Calculated properties

## ordered Ca₃Si₀.₅Ge₀.₅O (space group Fm-3m, no. 225)
HSE12s results
unit-cell volume (40 atoms): 836.9 Å³

## Al₇Ti (space group Fm-3m, no. 225)
OFR2 results
unit-cell volume (32 atoms): 504.8 Å³

## AlIn₂As₃ (space group Pm, no. 6)
DFT-PBEsol results
unit-cell volume (12 atoms): 315.5 Å³
volume per atom: 26.29 Å³

## CoSiGe (space group P4/nmm, no. 129)
DFT-PBEsol results
unit-cell volume: 81.05 Å³
number of atoms in the cell: 6

## cadmium thiogallate (CdGa₂S₄)
DFT-PBEsol results
unit-cell volume (14 atoms): 310.5 Å³

## CrVO4-type indium orthophosphate (space group Cmcm, no. 63)
r2SCAN+rVV10 results
unit-cell volume (24 atoms): 287.5 Å³

## BiSnIn (space group I4₁md, no. 109)
DFT-PBEsol results
unit-cell volume (12 atoms): 446.9 Å³

## YSc₂N₃ (space group P-3m1, no. 164)
DFT-PBEsol results
unit-cell volume: 73.23 Å³
number of formula units Z: 1

## BaCuZnGa2 (space group I-4m2)
DFT (LDA) results
unit-cell volume: 199.1 Å³
number of formula units Z: 2

## RuCuBaO₅ (space group P-1, no. 2)
DFT (r2SCAN) results
unit-cell volume: 207.0 Å³
number of atoms in the cell: 16

## Rb₃O (space group P6₃/mcm, no. 193)
optB86b-vdW results
unit-cell volume (Z = 2): 394.4 Å³

## Pd₃CoGe₄ (space group Pm, no. 6)
DFT (r2SCAN) results
unit-cell volume (8 atoms): 122.8 Å³

## AlInTe2 (space group I222)
HISS results
unit-cell volume (16 atoms): 492.8 Å³

## Ti2ZnIn (space group P4/mmm)
DFT-PBEsol results
unit-cell volume (4 atoms): 66.48 Å³

## Ag₄Si (space group Im-3m, no. 229)
HISS results
unit-cell volume: 204.8 Å³
number of atoms in the cell: 10

## Co₂SrAs₂ (space group I4/mmm, no. 139)
AM05 results
unit-cell volume: 176.1 Å³
number of atoms in the cell: 10
volume per atom: 17.61 Å³

## GaAlCdSe₃Te (space group P1, no. 1)
DFT (r2SCAN) results
unit-cell volume: 195.1 Å³
number of atoms in the cell: 7

## TcWO₆ (space group P4/mmm, no. 123)
DFT-PBEsol results
unit-cell volume (8 atoms): 106.9 Å³

## SnCr₂Ag₂S₆ (space group C2, no. 5)
DFT (r2SCAN) results
unit-cell volume: 979.7 Å³
number of atoms in the cell: 44

## Sr2CuZn3 (space group Fmmm)
DFT (r2SCAN) results
unit-cell volume (Z = 8): 1176 Å³

## Co₃Mn (space group Pm-3m, no. 221)
DFT (r2SCAN) results
unit-cell volume: 46.96 Å³
number of atoms in the cell: 4

## PbSiS₂Se₂ (space group C2, no. 5)
LAK results
unit-cell volume: 352.3 Å³
number of formula units Z: 2
volume per atom: 29.36 Å³

## P₂Se₅ (diphosphorus pentaselenide) (space group Fdd2, no. 43)
optB88-vdW results
unit-cell volume: 1618 Å³
number of formula units Z: 8

## SnGe₂ (space group Imma, no. 74)
DFT (r2SCAN) results
unit-cell volume (Z = 4): 320.2 Å³
volume per atom: 26.69 Å³